davemaoite (calcium metasilicate) [Pm-3m], +2% [001] uniaxial strain by rigid-ion Morse (force field) => lowest optical-branch frequency at the BZ center (negative for an imaginary mode) 215.5 cm-1
Hg2Mg2SSe3 [P3m1] by HSE06 hybrid DFT => lowest optical-branch frequency at the BZ center (negative for an imaginary mode) 23.06 cm-1
MoPt2-type VPt2 [Immm], +1% biaxial strain in the (001) plane by DFT (PBEsol) => lowest optical-branch frequency at the BZ center (negative for an imaginary mode) 107.2 cm-1
Hf3Sb [Pm-3n], on the lattice of Ti3Sb by DFT (PBEsol) => lowest optical-branch frequency at the BZ center (negative for an imaginary mode) 102.8 cm-1
B2InSeZr4 [P-6m2] by DFT (PBEsol) => lowest optical-branch frequency at the BZ center (negative for an imaginary mode) 70.54 cm-1, phonon-induced electrical resistivity parallel to the basal plane at room temperature 32.80 uOhm cm, e-ph resistivity at room temperature (I ∥ c) 208.6 uOhm cm, 300 K electron mean free path 4.148 nm
SrZnO2 [R-3m] by rigid-ion Morse (force field) (remark: doubtful: it relaxed to a cell whose proportions differ from the given one's by over 8%) => lowest optical-branch frequency at the BZ center (negative for an imaginary mode) -81.83 cm-1
V3C [Cmcm] by PET-OMAD-S (machine-learned potential) => lowest optical-branch frequency at the BZ center (negative for an imaginary mode) 189.2 cm-1
KLa2NbO6 [C2/m] by r2SCAN meta-GGA => lowest optical-branch frequency at the BZ center (negative for an imaginary mode) 93.64 cm-1
LaPdSi [P-6m2] by MACE-MPA-0 (machine-learned potential) => lowest optical-branch frequency at the BZ center (negative for an imaginary mode) 94.47 cm-1
MgHg3SeTe3 [R3m], -0.8% biaxial strain in the (0001) plane by DFT (PBEsol) => lowest optical-branch frequency at the BZ center (negative for an imaginary mode) 16.30 cm-1
NSnSr [P4/nmm] by HSE12s => lowest optical-branch frequency at the BZ center (negative for an imaginary mode) 82.86 cm-1
Cr7Ta [I4/mmm] by HSE06 hybrid DFT => lowest optical-branch frequency at the BZ center (negative for an imaginary mode) 150.3 cm-1